BiMoN3 (No. 63) by HSE06 → lattice parameter along the a axis 3.504 Å, unit-cell parameter b 13.46 Å, lattice parameter c 6.144 Å, ρ 7.953 g cm⁻³, mean nearest-neighbour distance 1.913 Å, distance from molybdenum to the closest atom in its first coordination shell 1.790 Å
AgCdCuSe4Si (No. 82) by r²SCAN → m*_DOS (electrons) 0.11 m₀, electron effective density of states (Nc) at 300 K 9.6e+17 cm⁻³, energy offset of the second conduction band from the first 1.48 eV, hole effective mass m_p* 0.89 m₀, valence band DOS mass 1.6 m₀, N_V (300 K) 5.2e+19 cm⁻³
MgPb2SSe2 (P3m1), (11-20) surface, 8.2 Å film by sX-LDA → calculated minimum vertical band gap 2.062 eV
non-crystalline 79.5SiO2–20.5B2O3 (mol%) by r2SCAN+rVV10 (remark: a learned potential made the glass) → harmonic specific heat at 100 K 0.286 kJ/(kg K), harmonic specific heat at 150 K 0.435 kJ/(kg K), harmonic specific heat at 200 K 0.564 kJ/(kg K), harmonic specific heat at 250 K 0.675 kJ/(kg K), harmonic specific heat at 300 K 0.771 kJ/(kg K), harmonic specific heat at 400 K 0.924 kJ/(kg K)
Al2GaTi (No. 139) by r²SCAN → avg. Bader vol. (Ti) 11.6 Å^3, avg. Bader vol. (Ga) 19.2 Å^3, avg. Bader vol. (Al) 15.8 Å^3
Ca2Mg2CuSe5 (Imm2) by r²SCAN → E_form -1.41 eV per atom
CoIrSc2 (No. 123) by r²SCAN → real part of the dielectric function at 633 nm 3.2, absorptive part ε_2 of the complex permittivity for 633 nm light 16
Au6Ce3Sn5 (No. 59) by r²SCAN → 5s orbital population per Sn atom (occupied states) 1.5, centre of gravity of the occupied Sn 5s states with respect to the Fermi energy -7.64 eV, 5p orbital population per Sn atom (occupied states) 2.9, centre of gravity of the occupied Sn 5p states with respect to the Fermi energy -3.13 eV